When orthorhombic BaPbPI in Pmm2 is calculated with LDA, the conventional cell volume is 177.3 Å³ and the number of formula units Z is 1.

We ran SevenNet-0 (machine-learned potential) on orthorhombic YbRuSe3 in Pnma (remark: doubtful: it relaxed to a cell whose proportions differ from the given one's by over 8%) and found that its conventional cell volume is 402.0 Å³ and its number of formula units Z is 4.

We ran PBEsol on zinc-blende germanium carbide in F-43m and found that its conventional cell volume (Z = 4) is 95.14 Å³.

When triclinic C7H6N4Te3 in P-1 is calculated with HSE06+D3, the conventional cell volume is 605.1 Å³ and the number of atoms in the cell is 40.

We ran LDA on tetragonal Hf2N2O in I4/mmm and found that its conventional cell volume (Z = 2) is 168.4 Å³.

We ran r2SCAN+U+rVV10 on monoclinic RbMnZrF7 in C2/m and found that its conventional cell volume (Z = 4) is 592.4 Å³ and its volume per atom is 14.81 Å³.

We ran r2SCAN on monoclinic La2YCuO5 in P21/m and found that its conventional cell volume (Z = 2) is 306.2 Å³.

We ran r2SCAN on hexagonal VPdS2 in P-6m2 and found that its conventional cell volume (Z = 1) is 63.72 Å³.

When Sn3Se2S2 in C2/m is calculated with optB86b-vdW, the conventional cell volume is 374.6 Å³, the number of atoms in the cell is 14 and the volume per atom is 26.76 Å³.

We ran rVV10 on NpSeO5 in P21/m and found that its conventional cell volume (14 atoms) is 212.8 Å³.

When cubic Co3InN in Pm-3m is calculated with PET-OMat-S (machine-learned potential), the conventional cell volume is 57.13 Å³ and the number of atoms in the cell is 5.

We ran r2SCAN on triclinic Mo7Se8 in P-1 and found that its conventional cell volume (Z = 2) is 633.9 Å³.

When rhombohedral thallium hexafluoroantimonate (TlSbF6) in R-3m is calculated with LDA, the conventional cell volume (hexagonal axes, Z = 3) is 358.0 Å³.

We ran PBE on hexagonal BaMgAsH in P63mc and found that its conventional cell volume (Z = 2) is 188.2 Å³.

We ran MACE-MPA-0+D3(BJ) (machine-learned potential) on t-tellurium (remark: doubtful: it relaxed to a cell whose proportions differ from the given one's by over 8%) and found that its conventional cell volume (3 atoms) is 92.49 Å³.

When triclinic C16H14CdN6S4 in P-1 is calculated with r2SCAN+rVV10, the conventional cell volume is 503.1 Å³ and the number of formula units Z is 1.